triclinic Cs₃LuH₆(1 0 1) slab [P1̄, #2]
functional: HSE06, as a correction to r2SCAN
HSE06 ionization potential of the most stable surface: 4.04 eV
surface electron affinity (EA) from the HSE06 hybrid functional: 0.33 eV